DFT results

We ran r2SCAN+rVV10 on ZnCN2 (P3_121, trigonal) and found that its E_form is -0.13 eV atom⁻¹. When EuSO4 (P21/m) is calculated with r2SCAN+rVV10, the calculated density is 5.43 g/cc, the energy relative to the most stable decomposition products is 36 meV atom⁻¹ and the energy of cohesion is 5.19 eV atom⁻¹. In experiments on EuSO4 (BaSO4 type, Pnma), the density is 5.38 g/cm³ (X-ray diffraction). When the yttrium aluminum germanide YAl2Ge2 (P-3m1, trigonal) is calculated with r²SCAN, the solar absorptance αs (flat surface) is 49 %, the localised surface plasmon Q factor (−ε1/ε2) for 800 nm light is 0.00, the reflectance at 800 nm is 41 % and the T_vis (daylight, 10 nm thick film) is 28 %. We ran r²SCAN on the zirconium nickel germanide ZrNi2Ge2 (I4/mmm, tetragonal) and found that its calculated density is 8.02 g/cc, its energy of cohesion is 5.13 eV atom⁻¹ and its total density of states (TDOS) at EF is 0.53 per eV per atom. We ran r²SCAN on the barium actinium silver oxide BaAcAgO3 (Pmmn, orthorhombic) and found that its magnetic moment per atom is 0.00 μB per atom. We ran GGA-PBEsol on monoclinic NaOH (P2_1/m, monoclinic) (-1.5% uniaxial strain parallel to [010]) and found that its strain energy is 0.666 meV atom⁻¹ and its uniaxial stress σ (positive in tension) is -1.313 GPa. We ran PBE0@PBE on In3Se2S (Cm, monoclinic) (+1% (100) biaxial strain) and found that its computed smallest direct gap is 1.548 eV. When the rubidium europium niobium oxide RbEuNb2O6 (Fm-3m, cubic) is calculated with r²SCAN, the compression modulus is 195 GPa.